Simulation summary

Calculations on V(110) on top of TeO2(101) with r2SCAN+rVV10 with HSE06 band edges (remark: the interface didn't stay intact) yield an electron barrier of 1.76 eV.
Calculations on Ti2Nb6Mo [P-1] with DFT (r2SCAN) yield an elastic constant (C45) of -4.0 GPa, an elastic constant (C46) of -11.7 GPa and an elastic constant (C56) of -3.2 GPa.
Calculations on Zr6RuSi2 [P-62m] with r2SCAN, with independent particles yield a film's extinction coefficient k at 365 nm of 2.75 and a film's refractive index n at 365 nm of 2.62.
Calculations on Y3CuSnS7 [P63] with DFT (r2SCAN) yield a hole mass (in the ab plane) of 1.1 m_e and a hole mass (along c) of 2.9 m_e.
Calculations on V4Ga3 [I4/mmm] with DFT (r2SCAN) (remark: metallic, and in good metals electrons carry most of the heat) yield a bulk over shear modulus of 1.62, a longitudinal sound speed of 5.52 km/s, a transverse sound speed of 3.21 km/s, a mean sound speed of 3.57 km/s, a Debye temperature of 436 K and a minimum lattice thermal conductivity of 1.1 W/(m K).
Calculations on SrHg2In2 [I4/mmm] with DFT (r2SCAN) yield a quadrupole coupling size (In) of 120 MHz and a highest NQR line (In) of 20.0 MHz.
Calculations on the (110) surface of FeCoNi6 [Fm-3m] with DFT (r2SCAN) yield a surface energy of 2.6 J/m2.
Calculations on the (001) surface of CsGaSb4 [Pnma] with DFT (r2SCAN) (remark: may be polar) yield a surface energy of 0.4 J/m2.
With r2SCAN+rVV10, we obtain for Sr4SnSe5 [I4] a gap slope with pressure of -112 meV/GPa, a computed gap slope with log volume of 5.04 eV, a computed least direct gap slope with log volume of 3.87 eV and a hydrostatic bulk modulus of 44.9 GPa.
Calculations on the CaTiO3(010)/BaTe(100) interface with r2SCAN+rVV10 with HSE06 band edges yield a valence offset (film less substrate) of -2.80 eV and a conduction offset (film less substrate) of -0.915 eV.
Calculations on the (101) surface of Ba2Mn2OSe2F2 [I4/mmm] (outermost layer a half layer of MnO, subsurface Ba) with DFT (r2SCAN) yield a filled surface states above valence top of 0.12 eV, an empty surface states below conduction bottom of 0.29 eV and a tensile surface stress averaged over directions of 0.6 N/m.
With r2SCAN with spin–orbit coupling, we obtain for electrons in Lu4Hf3O12 [P-1] a highest power factor over relaxation time (300 K) of 9.9 ×10¹⁰ W/(m K² s), a highest power factor over relaxation time (600 K) of 18 ×10¹⁰ W/(m K² s) and a highest power factor over relaxation time (900 K) of 21 ×10¹⁰ W/(m K² s).
With PBEsol+D3(BJ), we obtain for In6TeS5 [Cm] an electron effective mass of 0.11 m_e.
Calculations on LaYRhGe [Amm2] with optB86b-vdW yield a formation energy of -0.8 eV/atom.
Calculations on a silver substitutional on hafnium in amorphous hafnium-silicon-oxygen (16.7 at.% Hf, 16.7 at.% Si and 66.7 at.% O) with hybrid DFT (HSE06) (remark: this method failed its lab check; a learned potential made the glass) yield a standard deviation over sites of the transition level above valence band (0/-1) of 0.36 eV, a standard deviation over sites of the transition level above valence band (-1/-2) of 0.41 eV, a standard deviation over sites of the transition level above valence band (-2/-3) of 0.59 eV, a standard deviation over sites of the transition level above valence band (0/-2) of 0.28 eV and a standard deviation over sites of the transition level above valence band (-1/-3) of 0.29 eV.
Calculations on Cs2AcPuO6 [Fm-3m] with r2SCAN+U yield a field gradient Vzz (Cs) of 0.00 ×10²¹ V/m², a field gradient Vzz (Ac) of -0.035 ×10²¹ V/m², a field gradient's asymmetry (Ac) of 0.00, a field gradient Vzz (Pu) of 0.00 ×10²¹ V/m², a field gradient Vzz (O) of 5.23 ×10²¹ V/m² and a field gradient's asymmetry (O) of 0.00.